| Crystal | Space group | System | Functional | Remark | Result |
|---|---|---|---|---|---|
| Ba4AgGe | No. 15 | neutral C_i defect, 24 atoms per supercell, pure elements as reference | DFT-PBEsol | - | E_form 1.4 eV |
| Hg2Ge2As3P | C2 | - | DFT (r2SCAN) | - | E_f 0.0 eV per atom |
| Sr3NiRu2O9 | P-3m1 | - | r2SCAN+U shifted to the HSE06 gap | - | calculated E_onset − Eg 0.12 eV; lowest photon energy with direct absorption coefficient α_dir ≥ 10 μm⁻¹ 3.01 eV; direct contribution to the absorption coefficient at 589 nm 0.00 per μm; ideal solar cell efficiency η (thickness L = 0.5 μm, direct absorption) 9.9 % |
| Sr3Mg2Al7 | No. 166 | - | DFT (r2SCAN) | - | real permittivity ε′ at 633 nm -6.5; imaginary part of the dielectric function at 633 nm 23 |
| Ti5ON4 | Immm | - | DFT (r2SCAN) | - | E_f -2.1 eV per atom |
| Nb2Fe5SiB2 | No. 127 | - | DFT (r2SCAN) | - | E_f -0.3 eV per atom |
| IrCuAl2 | No. 225 | - | r2SCAN+rVV10 | - | E_f -0.6 eV per atom |
| P4/nmm Ta2Se(001) on Cmc21 Bi2SiO5(100) | - | - | r2SCAN+rVV10 | - | minimum interfacial distance 3.15 Å; interface dipole barrier -0.162 eV |
| HfO2 | P21/c | Ar migration by the interstitial mechanism, monoclinic, charge 0 | hybrid DFT (HSE06) | - | migration barrier in the (1 0 0) plane 2.53 eV |
| Hf3Ru on amorphous Al2O3 | - | - | r2SCAN with HSE06 band edges | a learned potential made the glass; doubtful | ΦBp 4.63 eV |
| PdCu4Ni2 | No. 2 | - | DFT (r2SCAN) | - | theoretical density 9.725 g/cm^3; ⟨dNN⟩ 2.493 Å; unit cell dimension a 4.400 Å; cell parameter along the b axis 4.404 Å; c lattice constant 4.417 Å; mean distance between the palladium site and the 12 closest atoms 2.565 Å |
| ordered Ge0.5Si0.5O2 | No. 65 | [001], [100] shear strain component = +4.5% | DFT (LDA) | - | calculated smallest direct gap 3.373 eV |